MgTiPd$_{2}$Cu$_{2}$Al$_{2}$ (P$\bar{4}$m2, no. 115) by DFT (r2SCAN) -> energy above the hull (EAH) 56 meV/atom, cohesive energy of the solid 4.23 eV atom⁻¹, density of states at the Fermi level 0.39 per eV per atom, band-structure Sommerfeld coefficient γ$_{band}$ 7.36 mJ/(mol K²), ρ 6.72 g/cc
intermetallic MoPt$_{4}$ (I4/m, no. 87) by PBEsol+DMFT -> γ 9.965 mJ/(mol K²)